DFT results

Task: estimate the r²SCAN+rVV10 result for 1T-PtSe<sub>2</sub> (No. 164).
Answer: net moment 0.00 μB/formula unit

Q: What does r2SCAN give for La<sub>2</sub>Si (No. 189)?
A: The net moment is 0.00 μB/formula unit.

Q: What does r²SCAN+rVV10 give for PtVO<sub>4</sub> (No. 109)?
A: The net moment is 0.00 μB/formula unit.

Q: What does r2SCAN give for Lu<sub>2</sub>Cr<sub>2</sub>C<sub>3</sub> (No. 12)?
A: The net moment is 0.00 μB/formula unit.

Task: estimate the r²SCAN+rVV10 result for Tl<sub>3</sub>GaSb<sub>4</sub> (No. 215).
Answer: net moment 0.00 μB/formula unit

Q: What does r²SCAN+rVV10 give for NH<sub>4</sub>BAsO<sub>4</sub>F (No. 9)?
A: The net moment is 0.00 μB/formula unit.

Task: estimate the r²SCAN+rVV10 result for MgPdO<sub>3</sub> (No. 148).
Answer: net moment 0.00 μB/formula unit

Q: What does r2SCAN give for Mg(IO<sub>3</sub>)<sub>2</sub> (No. 205)?
A: The net moment is 0.00 μB/formula unit.

Task: estimate the r²SCAN+rVV10 result for BaAlI<sub>7</sub> (No. 113).
Answer: net moment 0.00 μB/formula unit

Q: What does r²SCAN+rVV10 give for Hg<sub>9</sub>(AsO<sub>4</sub>)<sub>4</sub> (No. 161)?
A: The net moment is 0.00 μB/formula unit.

Task: estimate the HSE06 result for MnFe<sub>2</sub>Ni<sub>2</sub>Ir<sub>7</sub> (No. 35) (remark: another spin order may be lower).
Answer: net moment 14.19 μB/formula unit

Task: estimate the PBEsol result for TaMn (No. 221).
Answer: net moment 0.00 μB/formula unit

Q: What does r²SCAN+rVV10 give for Ta<sub>6</sub>Ni<sub>7</sub> (No. 166)?
A: The net moment is 0.00 μB/formula unit.

Task: estimate the r2SCAN result for Tl<sub>2</sub>TeCl<sub>6</sub> (No. 225).
Answer: net moment 0.00 μB/formula unit

Task: estimate the PBEsol result for Mo6NiS8 (R-3) (remark: another spin order may be lower).
Answer: net moment 0.63 μB/formula unit

Task: estimate the r²SCAN+U result for Li2Ni3CoO8 (Cm) (remark: the magnetic order is undecided).
Answer: net moment 3.00 μB/formula unit

Task: estimate the r2SCAN result for RbCr(SeO4)2 (P-3).
Answer: net moment 0.00 μB/formula unit

Task: estimate the r2SCAN result for Mg2RhB2 (Cmmm).
Answer: net moment 0.00 μB/formula unit

Q: What does r2SCAN give for Zr<sub>3</sub>BN<sub>5</sub> (No. 130)?
A: The net moment is 0.00 μB/formula unit.

Q: What does r2SCAN give for Sr2FeVO6 (P4/mmm) (remark: other calculations of this phase find no net moment)?
A: The net moment is 3.92 μB/formula unit.

Task: estimate the PBEsol result for full-Heusler Co<sub>2</sub>ZrGa (remark: other calculations of this phase find no net moment).
Answer: net moment 0.99 μB/formula unit

Task: estimate the PBEsol result for Sr2NiO2F2 (I4/mmm) (remark: another spin order may be lower).
Answer: net moment 0.72 μB/formula unit

Q: What does PBEsol give for CrAu2Pd (P4/mmm) (remark: other calculations of this phase find no net moment)?
A: The net moment is 4.11 μB/formula unit.

Task: estimate the r²SCAN+rVV10 result for BiRuO<sub>5</sub> (No. 1).
Answer: net moment 0.00 μB/formula unit

Q: What does HSE06 give for WMoO6 (Amm2)?
A: The net moment is 0.00 μB/formula unit.

Q: What does r²SCAN+D4 give for A15 Nb<sub>3</sub>Pb?
A: The net moment is 0.3 μB/formula unit.

Q: What does PBE+U give for Mn<sub>3</sub>PO<sub>7</sub> (No. 160) (remark: another spin order may be lower)?
A: The net moment is 12.00 μB/formula unit.

Task: estimate the PBEsol result for Sc<sub>5</sub>Nb<sub>3</sub>Fe<sub>6</sub>Be<sub>9</sub>Al (No. 160) (remark: the magnetic order is undecided).
Answer: net moment 0.00 μB/formula unit

Task: estimate the BEEF-vdW result for Mo<sub>4</sub>Rh<sub>8</sub>Co<sub>3</sub>Ni (No. 8) (remark: another spin order may be lower).
Answer: net moment 2.97 μB/formula unit

Q: What does r2SCAN give for Fe<sub>3</sub>GaGe<sub>2</sub> (No. 191)?
A: The net moment is 0.00 μB/formula unit.

Task: estimate the r2SCAN result for Ag<sub>2</sub>ZnFeF<sub>7</sub> (No. 46).
Answer: net moment 0.00 μB/formula unit

Task: estimate the r2SCAN result for Ge<sub>2</sub>SiN<sub>4</sub> (No. 148).
Answer: net moment 0.00 μB/formula unit